Calculated properties

Bi2CsMg4Sb (space group P4/mmm, no. 123) by MACE-MPA-0+D3(BJ) (machine-learned potential) => unit cell volume 254.2 Å³, number of atoms in the cell 8
orthorhombic CoTe2 (space group Pnnm, no. 58) by r2SCAN+rVV10 => unit cell volume 132.0 Å³, number of atoms in the cell 6
Ca2PbSnTe4 (space group R-3m, no. 166) by r2SCAN+rVV10 => cell volume (hexagonal axes) 788.2 Å³, number of formula units Z 3
F6SrYb2 (space group P-3m1, no. 164) by PBE => unit cell volume 140.1 Å³, number of atoms in the cell 9
CN3Zr4 (space group P2/m, no. 10) by HSE06 => volume of the unit cell (8 atoms) 97.06 Å³, volume per atom 12.13 Å³
GaO (space group Immm, no. 71) by MS-PBEl => volume of the unit cell 110.2 Å³, number of formula units Z 4
CoPd2Ni3 (space group Amm2) by PBE => conventional cell volume (12 atoms) 149.9 Å³, volume per atom 12.49 Å³
Ti5Mo2C3N4 (space group Cm) by PBEsol => unit cell volume 270.1 Å³, number of atoms in the cell 28